rhombohedral Mg4IrRh3 intermetallic (R-3m), Cd(Mg) defect (next to 3 Ir and 5 Rh), site fraction 1/16 by LDA → average DOS within approximately ±0.4 eV of the Fermi level 0.837 states/eV per atom
orthorhombic HfAu5Ag2 intermetallic (Fmmm) by r²SCAN → average DOS within approximately ±0.4 eV of the Fermi level 0.313 states/eV per atom
orthorhombic lanthanum manganese iridium phosphide (LaMnIrP2) (F222) by HSE06 → average DOS within approximately ±0.4 eV of the Fermi level 0.394 states/eV per atom
tetragonal PtAgCu3 intermetallic (I4mm), neutral v(Pt) defect, 45-atom host supercell by rev-vdW-DF2 → average DOS within approximately ±0.4 eV of the Fermi level 0.391 states/eV per atom
tetragonal manganese palladium arsenide (MnPd5As) (P4/mmm) by r²SCAN → average DOS within approximately ±0.4 eV of the Fermi level 0.307 states/eV per atom, spin polarization near E_F 24.96 %, largest local magnetic moment (spin contribution) 4.346 μB
TiHf2NbC4 (P2/m), neutral H interstitial, 32-atom cell by TM → average DOS within approximately ±0.4 eV of the Fermi level 0.255 states/eV per atom
ZrTa5Ru6 (P2/m) by HISS → average DOS within approximately ±0.4 eV of the Fermi level 0.418 states/eV per atom
monoclinic lutetium hafnium nitride (Lu5HfN6) (C2/m) by HSE06 → average DOS within approximately ±0.4 eV of the Fermi level 0.097 states/eV per atom
CaAuAgSi2 (F222) by HSE06 → average DOS within approximately ±0.4 eV of the Fermi level 0.237 states/eV per atom
monoclinic Mg2Hg2S3Se (C2/m) by LDA → average DOS within approximately ±0.4 eV of the Fermi level 0.202 states/eV per atom
Ba2AgAuSb2 (P-6m2) by optB88-vdW → average DOS within approximately ±0.4 eV of the Fermi level 0.113 states/eV per atom
orthorhombic dicalcium cuprate (Ca2CuO3) (Immm), Y(Ca) defect, 25% Y-doped by LDA → average DOS within approximately ±0.4 eV of the Fermi level 0.225 states/eV per atom